Computed values

Crystal; Symmetry; Method; Plasma frequency [eV]; Rms Fermi velocity [×10⁵ m/s]; Resistivity times mean free path [×10⁻¹⁶ Ω m²]; Lowest plasma frequency [eV]; Highest plasma frequency [eV]; Resistivity times mean free path along best axis [×10⁻¹⁶ Ω m²]
K2IrTa3O12; #166; DFT (r2SCAN); 0.83; 1.22; 90.2; 0.64; 1.11; 51.2
Ca4PdAg2; #166; DFT (r2SCAN); 3.67; 5.57; 21.2; 3.50; 3.76; 20.2
SrMgPd; #189; DFT (r2SCAN); 3.89; 6.52; 22.3; 3.83; 3.99; 20.9
ScVCo; #74; DFT (r2SCAN); 3.61; 3.10; 12.5; 3.21; 4.28; 8.71
Sc3Pt2Zn; #164; DFT (r2SCAN); 4.76; 5.44; 12.5; 3.83; 5.17; 10.8
Ag4Au3In2; #2; DFT (r2SCAN); 6.87; 11.1; 12.1; 6.28; 7.31; 10.7
TaNb5C6; #12; DFT (r2SCAN); 6.76; 7.78; 8.63; 6.55; 6.93; 8.22
PuPtHg; #63; DFT (r2SCAN); 3.02; 3.55; 21.6; 2.65; 3.31; 19.0